DFT results

| formula | space group | system | theory | result | experimental value |
|---|---|---|---|---|---|
| La6Ge2RuS14 | P3 | - | r2SCAN | C15 -0.4 GPa | - |
| orthorhombic Mg2FeO5B | #55 | - | HSE06 | electronic part of the relative permittivity (εel) 3.47; refractive index 1.86; optical anisotropy Δn 0.096; sub-gap reflectivity R 0.091; electronic polarizability volume 9.26 Å³ per formula unit | refractive index 1.865 (ludwigite, at 589 nm, middle principal value) |
| AlAs | - | under biaxial strain of -2% in the (111) plane | MACE-MPA-0+D3(BJ) (machine-learned potential) | strain-induced change in total energy 9.844 meV/atom; average in-plane normal stress (+ tensile, − compressive) -3.496 GPa | - |
| rhombohedral Sn2CdHgSr4 | #166 | - | r2SCAN | net spin moment 0.00 μ_B/atom | - |